r²SCAN with HSE06 band edges predicts that Ta5Si3 on Si(001), with segregated Ca (remark: this method failed its lab check) has an E<sub>c</sub> − E<sub>F</sub> at the interface of 0.32 eV and an E<sub>F</sub> − E<sub>v</sub> at the interface of 0.80 eV. PBE0 predicts that Si<sub>Al</sub>–V<sub>N</sub> in 2H-AlN (remark: Si_Al–v_N(+4) may not be converged) has a (4+/2+) transition level above the valence band of 0.90 eV. DFT (r2SCAN) predicts that AlB2-type ZrB<sub>2</sub> (P6/mmm, no. 191) ((10-10) in-plane biaxial strain of +0.5%) has a density of states N(E) averaged over approximately E<sub>F</sub> ± 0.2 eV of 0.098 states/eV per atom, an E(ε) − E(0) of 0.960 meV atom⁻¹ and an average in-plane stress (σ<sub>xx</sub> + σ<sub>yy</sub>)/2 (tensile > 0) of 2.971 GPa. r²SCAN+rVV10 predicts that the MgAg(110) (Pm-3m)/TiO<sub>2</sub>(101) (I4<sub>1</sub>/amd) interface has a minimum interfacial distance of 1.95 Å and an interface dipole potential of -0.82 eV. r²SCAN+rVV10 predicts that K<sub>9</sub>BiP<sub>4</sub>S<sub>16</sub> (P2<sub>1</sub>2<sub>1</sub>2, no. 18) has an electron effective mass along the a axis of 7.2 mₑ and a m<sub>e</sub>*[010] of 23 mₑ. r²SCAN+rVV10 with HSE06 band edges predicts that the Ba<sub>i</sub> defect in BaThBr<sub>6</sub> (Pmma, no. 51) (remark: further charges may be stable) has a number of unpaired electrons (q = +2) of 0.00 and a number of unpaired electrons (q = +1) of 1. r²SCAN+rVV10 gives BaThTe<sub>4</sub> (C2/m, no. 12) a Drude plasma frequency of 3.07 eV, an rms band velocity at the Fermi level of 12.2 ×10⁵ m/s, a resistivity–mean free path product (ρλ) of 63.3 ×10⁻¹⁶ Ω m², a smallest intraband plasma frequency of 0.07 eV, a maximum plasma frequency of 5.32 eV and a product of resistivity and electron mean free path along the most favourable axis of 21.1 ×10⁻¹⁶ Ω m². DFT (r2SCAN) predicts that ZnInON (Pmc2<sub>1</sub>, no. 26) (remark: signs depend on the cell's orientation) has an e15 coefficient of -0.38 C m⁻², an e24 coefficient of -0.56 C m⁻², an e31 coefficient of -0.42 C m⁻², an e32 coefficient of -0.47 C m⁻² and an e33 coefficient of 1.26 C m⁻². DFT (r2SCAN) predicts that Zn<sub>2</sub>SnSiAs<sub>4</sub> (I-42m, no. 121) has an As 4s electron count per atom (filled states) of 1.7, an arsenic 4s band centre (filled states only, valence band top at zero) of -11.04 eV, an As 4p electron count per atom (filled states) of 4.0 and an arsenic 4p band centre (filled states only, valence band top at zero) of -3.02 eV. r²SCAN+rVV10 predicts that Sr<sub>2</sub>GaSnAs (P2<sub>1</sub>/m, no. 11) has an average QTAIM charge of Sr of 1.41 e, an average QTAIM charge of Ga of -0.15 e, an average QTAIM charge of Sn of -1.11 e and an average QTAIM charge of As of -1.57 e. DFT (PBEsol) predicts that ZrTiAs<sub>2</sub> (P6<sub>3</sub>mc, no. 186) has a volume of 18.3 Å³/atom. r²SCAN + SOC gives Ba2Cu2F7 (P-1) a spin contribution to the magnetization of 0.06 T. DFT (r2SCAN) gives BaAu<sub>10</sub>Pb (Pmmm, no. 47) a K<sub>0</sub> of 101 GPa. r²SCAN+rVV10 predicts that SnGeO<sub>4</sub> (P-42<sub>1</sub>m, no. 113) has an enthalpy of formation of -1.89 eV per atom. DFT (PBEsol) predicts that P substituting for S in FrAg3S2 (P-3m1) (1 in 12) (remark: doubtful: the moment doesn't fit the electron count, so bands are partly filled on this k-mesh) has a total spin magnetic moment of the cell of 0.556 μB and a largest local magnetic moment (spin contribution) of 0.128 μB. r²SCAN with HSE06 band edges predicts that the Eu<sub>Ag</sub> defect in cubic Ag<sub>2</sub>O (Pn-3m, no. 224) (chemical potentials set by the host's decomposition products) (remark: further charges may be stable) has a formation energy (E<sub>F</sub> = E<sub>g</sub>/2) of 1.85 eV.